With DFT-PBEsol, we obtain for Ca2Pd4SiGeSb2 (space group Amm2) a volume of 19.9 A^3/atom.